compound  symmetry  functional  result
monoclinic Ba$_{2}$Pt$_{6}$SbP  C2/m, #12  r²SCAN  convex hull distance ΔE$_{hull}$ 60 meV/atom; cohesion energy 5.19 eV/atom; density of states at the Fermi level 0.37 per eV per atom; Sommerfeld parameter γ from the bare DOS at E$_{F}$ 8.6 mJ/(mol K²); mass density 11.95 g/cm^3; formation enthalpy with spin-orbit coupling -0.736 eV/atom
KMgTiCl6  C2/c  r2SCAN+U+rVV10  heat capacity at constant volume (50 K) 70.2 J/(mol K); heat capacity at constant volume (100 K) 137.7 J/(mol K); heat capacity at constant volume (200 K) 192.6 J/(mol K); heat capacity at constant volume (298 K) 208.8 J/(mol K); heat capacity at constant volume (600 K) 220.5 J/(mol K); heat capacity at constant volume (1000 K) 223.2 J/(mol K)